First-principles data

We ran r2SCAN on Rb2PdClF2Br (Amm2, No. 38) and found that its highest zone-centre vibration of the computed cell is 486.0 cm⁻¹ and its energy of mixing from Rb2PdF3Br and Rb2PdCl3Br in the Amm2 structure is 9.964 meV/atom.
When Cs3Au2Cl (P4/mmm, No. 123) is calculated with PBEsol, the highest zone-centre vibration of the computed cell is 120.9 cm⁻¹.
When Pb4Sn2SeSTe4 (C2) is calculated with PBEsol (remark: doubtful: it relaxed to a cell whose proportions differ from the given one's by over 8%), the highest zone-centre vibration of the computed cell is 150.8 cm⁻¹ and the energy of mixing from Pb2SnSeTe2 and Pb2SnSTe2 in the Imm2 structure is 0.200 meV/atom.
We ran PBEsol on GdSiO (C2/m) (-1% uniaxial strain along [11-20]) and found that its highest zone-centre vibration of the computed cell is 492.2 cm⁻¹, its largest spin moment on one atom is 6.797 μB, its energy relative to the unstrained cell is 0.892 meV/atom and its uniaxial stress, positive in tension is -1.649 GPa.
We ran r2SCAN on RbKPdBr2Cl2 (P2/m, No. 10) and found that its highest zone-centre vibration of the computed cell is 316.2 cm⁻¹ and its energy of mixing from RbKPdBr4 and RbKPdCl4 in the Pmmm structure is -0.223 meV/atom.